Calculated properties

crystal  space group  case  method  remark  result
bismuth nickel telluride (BiNi2Te2)  P63/mmc  -  optB86b-vdW  -  cell volume per atom 21.8 A^3/atom
intermetallic GdThPd2  Amm2  -  r²SCAN  -  electron occupation of the 5f subshell per thorium atom 0.5; centre of gravity of the occupied Th 5f states with respect to the Fermi energy -2.21 eV; electron occupation of the 4d subshell per palladium atom 9.1; centre of gravity of the occupied Pd 4d states with respect to the Fermi energy -3.71 eV
Ge7Si  I-42m  -  PBEsol  -  ΔH_f 0.00 eV atom⁻¹
AsBr2Cs5S4  Amm2  -  r2SCAN + spin-orbit coupling  -  VB spin splitting 3 meV; conduction-electron spin splitting 1 meV
HfS2Te2Zr  Cm  +2% biaxial strain in the (100) plane, other dimensions held  r2SCAN+D3(BJ)  -  energy relative to the unstrained structure 7.666 meV/atom; average of the two in-plane principal stresses (tension taken as positive) 2.236 GPa
copper(II) hexafluorotitanate (CuTiF6)  P-1  -  r2SCAN+U  -  modulus of the titanium nuclear quadrupole coupling e²Qq/h 27.6 MHz; highest Ti NQR frequency 5.91 MHz
intermetallic Sc3Bi  I4/mmm  -  r²SCAN  -  saturation magnetic polarisation J_s 0.20 T; degree of spin polarisation at the Fermi energy -3 %
tetragonal HfO2(100) covered by VB(010)  -  -  r2SCAN+rVV10 with HSE06 band edges  this method failed a lab check: a barrier's change between two metals on one substrate  n-type SBH 1.93 eV; p-type SBH 4.38 eV